Na4LiV3O8 (space group C2/m)
functional: r2SCAN+U
ΔH_f: -2.30 eV/atom

Fe2Mn2Al (space group R-3m, #166)
functional: DFT-PBEsol
ΔH_f: -0.09 eV/atom